Li2O2 (P21/c)
functional: DFT-r2SCAN
unit cell volume (Z = 2): 79.52 Å³

cubic AlP
functional: SOGGA11
unit cell volume (8 atoms): 163.1 Å³

Zr2Co (I4/mcm)
functional: vdW-DF3-opt2
unit cell volume: 215.3 Å³
number of atoms in the cell: 12
volume per atom: 17.94 Å³

RbK2ZrF7 (Cm)
functional: DFT-r2SCAN
unit cell volume (22 atoms): 402.4 Å³
volume per atom: 18.29 Å³

ordered Ba<sub>0.5</sub>Sr<sub>0.5</sub>TiO<sub>3</sub> (P4/mmm)
functional: revPBE
unit cell volume: 128.2 Å³
number of atoms in the cell: 10

HfSnGeSiO<sub>8</sub> (P2)
functional: MACE-MPA-0 (machine-learned potential)
unit cell volume (24 atoms): 247.4 Å³
volume per atom: 10.31 Å³

zircon-type LuVO4 (I41/amd)
functional: DFT-r2SCAN
unit cell volume (Z = 4): 305.9 Å³

Mn2Rh4AlGe (P4/mmm)
functional: DFT-r2SCAN
unit cell volume: 109.0 Å³
number of atoms in the cell: 8